Formula & Symmetry & Case & Functional & Result & lab value \\
\hline
sodium lithium zinc chloride NaLiZnCl4 & Pc, #7 & - & DFT (r2SCAN) & r2SCAN electronic dielectric constant 2.44 & - \\
Cu-In compound CuIn2 & Fm-3m, #225 & wavelength: 633, thickness: 10 & DFT (r2SCAN) & lowest principal plasma energy 8.51 eV; reflectance R at λ = 633 nm 70 %; −ε′/ε″ (633 nm) 0.25; L* 91; colour coordinate a* -5; b* component in CIE L*a*b* color space -3 & - \\
V3Co & Pm-3n & on the lattice of V3Rh & optB86b-vdW & calculated band gap 0.0 eV & - \\
rock salt zirconium monocarbide & Fm-3m, #225 & biaxially strained by +1.5% in the (001) plane & DFT-PBEsol & room-temperature resistivity 18 uOhm cm & unstrained ZrC (Fm-3m): resistivity = 63.4 μΩ cm (293 K) \\